DFT results

At the DFT-HSE06 level, STe$_2$Y$_2$ [Ibam] shows an optical dielectric constant of 7.98, a refractive index n of 2.83, a n$_{max}$ − n$_{min}$ of 0.119, a reflectivity below the band gap of 0.228 and a high-frequency polarizability α$_∞$ of 24.4 Å³ per formula unit.
At the DFT-HSE06 level, CaFS [C2/m] (on the lattice of BaSF) shows a frequency of the lowest Γ-point optical mode (negative values denote imaginary frequencies) of -82.42 1/cm.
At the DFT-r2SCAN level, K$_2$O$_6$UZr [Fm$\bar{3}$m] shows an average K Bader charge of 0.85 e, an average U Bader charge of 3.00 e, an average Zr Bader charge of 2.68 e and an average O Bader charge of -1.23 e.
According to DFT-HSE06, Y vacancy in Y2Te3 [R-3m] has a charge-state transition level (+1/-2) referenced to the VBM of 0.79 eV, a charge-state transition level (+1/-2) under the CBM of 0.72 eV, a charge-state transition level (-2/-3) referenced to the VBM of 0.92 eV and a charge-state transition level (-2/-3) under the CBM of 0.59 eV.
According to DFT-r2SCAN, a neutral Ti vacancy defect (Vac$_{Ti}$) in CoGe$_2$Ti [P4/nmm] (32-atom cell) has a mean density of states in a window of roughly ±0.4 eV centred on E$_F$ of 0.535 states/eV per atom.
According to r2SCAN with HSE06 band edges, a thulium atom occupying a silver lattice site in silver indium tungsten oxide (AgInW$_{2}$O$_{8}$) [#13] (Δμ at the growth limit of lowest defect ΔH$_{f}$) (remark: further charges may be stable) has an E$_{form}$ (E$_F$ at midgap) of 0.71 eV.
At the DFT-PBEsol level, rock-salt OSr (-2.4% uniaxial strain along [111]) shows a frequency of the lowest Γ-point optical mode (negative values denote imaginary frequencies) of 210.0 1/cm, an average ε$_∞$ of 3.895, a directionally averaged long-wavelength refractive index of 1.974 and an extraordinary minus ordinary refractive index of -0.011. As measured, unstrained OSr (Fm-3m) has a refractive index of 1.802 (extrapolated to infinite wavelength). As measured, unstrained OSr (rocksalt, Fm-3m) has an electronic permittivity of 3.46.
According to DFT-HSE06, CGePb$_2$ [P$\bar{4}$m2] has a computed energy gap of 0.00 eV.
According to DFT-r2SCAN, BaGa$_5$Pd$_2$ [Immm] has a R at λ = 450 nm of 59 %, a R at λ = 550 nm of 66 %, a R at λ = 633 nm of 67 % and a R at λ = 650 nm of 66 %.
According to r2SCAN+U, the O$_7$SrV$_3$ (100) surface [Pnma] (top layer 2 O, then O) has a perpendicular relaxation of the outermost oxygen atoms away from the slab's central plane of 0.10 angstrom.
At the PBEsol+DMFT level, YFe6Ga6 [Immm] shows a largest screened d-shell local moment in the paramagnetic phase of 1.446 μB and a largest unscreened (instantaneous) d-shell local moment of 2.155 μB.
At the DFT-r2SCAN level, KCuFeS2 [I-4m2] shows an energy above the ground-state hull of 50 meV atom⁻¹, a cohesive energy per atom of 3.85 eV atom⁻¹ and a theoretical density of 3.73 g cm⁻³.
According to r2SCAN shifted to the HSE06 gap, Ge(SO3)2 [P21/c] has a long-wavelength index of refraction of 1.75, an optical dielectric constant of 3.06, a RI at 589 nm of 1.77, a long-wavelength Δn of 0.076, an optical birefringence at 589 nm of 0.081 and an Abbe number (ν$_d$) of 48.
At the DFT-r2SCAN level, Nb$_2$W$_3$ [I4/mmm] shows a Nb 4d partial density of states at the Fermi level per eV per Nb atom of 0.35 and a W 5d partial density of states at the Fermi level per eV per W atom of 0.38.
At the DFT-r2SCAN level, CO$_2$Ti$_6$ [P$\bar{3}$1m] (remark: without LO-TO splitting) shows a highest-frequency Γ mode without LO–TO splitting of 635 1/cm.
According to DFT-PBEsol, rock-salt CNb [Fm$\bar{3}$m] has a bulk modulus of 322 GPa. Measurements on it find a bulk modulus of 311 GPa (NaCl type).